Simulation summary

r2SCAN+D4 gives Nb (Im-3m) an isotropic shear modulus of 24.5 GPa, a tensile modulus (isotropic) of 70.2 GPa, an effective isotropic Poisson ratio of 0.434, an elastic modulus C11 of 256 GPa, an elastic modulus C12 of 139 GPa and an elastic modulus C13 of 139 GPa. Experimentally, it has a shear modulus of 37.5 GPa (bcc), a Young's modulus of 105 GPa (293 K, isotropic aggregate), a Poisson's ratio of 0.38 (bcc, 293 K), a C11 of 245 GPa (bcc) and a C12 of 134.5 GPa (bcc).